First-principles data

At the DFT (r2SCAN) level, Cu2Au5Al in Pbam, orthorhombic shows a ρ × λ (worst axis) of 11.5 ×10⁻¹⁶ Ω m². According to DFT (r2SCAN), the (10-10) surface of Sr6ScGa(BO3)6 in R-3 has an E_surf of 1.12 J/m^2. At the DFT (r2SCAN) level, Cs3KF4 in Cmmm shows a VB1–VB2 splitting of 0.00 eV. At the DFT (r2SCAN) level, ScV3O6 in R3, rhombohedral (remark: without LO-TO splitting) shows a highest Γ-point phonon frequency of 614 1/cm. According to r2SCAN+U, CaFeO3 in Pnma has an intensity reflection coefficient at 450 nm of 32 %, an intensity reflection coefficient at 550 nm of 26 %, an intensity reflection coefficient at 633 nm of 23 % and an intensity reflection coefficient at 650 nm of 23 %. At the r2SCAN+rVV10 level, the 121Sb Mössbauer spectrum of Ba3InSb3 in Pnma, orthorhombic shows an average isomer shift relative to InSb of 0.63 mm/s. At the DFT (r2SCAN) level, Y3Ag2Zn9 in Immm, orthorhombic shows an EFG Vzz (Ag) of -4.01 ×10²¹ V/m² and an Ag-site field-gradient asymmetry parameter of 0.96. At the DFT (r2SCAN) level, Zr2N in P42/mnm, tetragonal shows a ρ(300 K) of 27.0 uOhm cm. At the DFT (r2SCAN) level, ZrTiAg in I4mm, tetragonal (+1% uniaxial deformation along [100]) shows a lowest q = 0 optical phonon frequency ν_opt (minus sign if imaginary) of 122.3 1/cm. According to hybrid DFT (HSE06), MnVSb2O8 in Cmmm, orthorhombic has a calculated bandgap of 2.34 eV. At the DFT (r2SCAN) level, TaMnSi in Pnma, orthorhombic (remark: metallic, and in good metals electrons carry most of the heat) shows a ratio of bulk modulus to shear modulus of 1.60, a longitudinal acoustic velocity of 6.05 km s⁻¹, a transverse elastic wave velocity vt of 3.53 km s⁻¹, an average speed of sound of 3.92 km s⁻¹, a Debye temp. of 485 K and a κph,min of 1.3 W/mK. At the hybrid DFT (HSE06) level, Rb2ZnTiS4 in Fddd, orthorhombic shows a calculated bandgap of 3.46 eV. At the DFT (r2SCAN) level, Nb2Co2Ir in P4/mbm shows a mean ε2 over 800–2500 nm (interband only, no Drude term) of 39. According to DFT (r2SCAN), Rh3PdAl4 in P4/mmm, tetragonal has a C11 of 326 GPa, a C12 of 128 GPa, a C13 of 164 GPa, a C33 of 253 GPa, a C44 of 114 GPa and a C66 of 105 GPa. At the DFT (r2SCAN) level, Fr2RbZrOF5 in I4mm, tetragonal shows an energy above the convex hull of 0.0 meV/atom, a crystallographic density Dx of 5.58 g cm⁻³ and a formation energy E_f calculated with spin–orbit coupling (SOC) of -3.336 eV/atom. According to Boltzmann equation in the hybrid HSE06, CuV2O6 in P-1, triclinic (remark: without scattering by spins) has an anisotropy factor κ_lat(max)/κ_lat(min) at T = 300 K from the BTE with the HSE06 hybrid functional of 2.76, a κL along the lowest-κ direction at 300 K (HSE06, BTE) of 2.37 W/mK, an average lattice thermal conductivity at 300 K from the Boltzmann transport equation (HSE06) of 4.48 W/mK and an average lattice thermal conductivity at 300 K for a grain size of 50 nm (HSE06) of 3.6 W/mK.